First-principles data

With r2SCAN, we obtain for Ba4Au2In [Cmmm] an unscreened free-carrier plasma energy ħω_p of 2.84 eV, a minimum Drude plasma frequency over polarization directions of 2.50 eV, a lowest plasmon energy ħω_pl of 8.64 eV, a localized surface plasmon resonance quality factor −ε1/ε2 at 633 nm of 0.63, a fraction of incident sunlight absorbed by an opaque specimen of 47 % and a visible light transmittance of a 10 nm film of 52 %.